DFT results

## NaNpO₂(CO₃) (Pmn2₁, no. 31), (010) surface plane, outermost layer NaO₂, subsurface O
r2SCAN results
surface energy σ: 0.58 J m-2